DFT results

## intermetallic Y$_{3}$VPt$_{12}$ [P4/mmm]
r2SCAN results
PDOS(E$_{F}$) of yttrium 4d orbitals per eV per atom of Y: 0.16
PDOS(E$_{F}$) of vanadium 3d orbitals per eV per atom of V: 1.52
PDOS(E$_{F}$) of platinum 5d orbitals per eV per atom of Pt: 0.66

## manganese iron silicide MnFe$_{14}$Si [Cmmm]
r2SCAN results
PDOS(E$_{F}$) of manganese 3d orbitals per eV per atom of Mn: 0.83
PDOS(E$_{F}$) of iron 3d orbitals per eV per atom of Fe: 0.56
PDOS(E$_{F}$) of silicon 3p orbitals per eV per atom of Si: 0.19